Calculated properties

At the r2SCAN level, TlH$_2$AsO$_4$ (I$\bar{4}$2d) shows an average Tl Bader charge of 0.86 e, an average H Bader charge of 0.66 e, an average As Bader charge of 2.82 e and an average O Bader charge of -1.25 e.

At the r2SCAN+rVV10 level, BiB$_4$O$_6$(OH)$_3$ (P$\bar{1}$) shows an average Bi Bader charge of 2.09 e, an average H Bader charge of 0.65 e, an average B Bader charge of 2.43 e and an average O Bader charge of -1.53 e.

At the r2SCAN+U level, alpha-PbO2-type MnF$_2$ shows an average Mn Bader charge of 1.66 e and an average F Bader charge of -0.83 e.

At the r2SCAN level, ScTi$_4$S$_8$ (R$\bar{3}$m) shows an average Sc Bader charge of 1.82 e, an average Ti Bader charge of 1.77 e and an average S Bader charge of -1.11 e.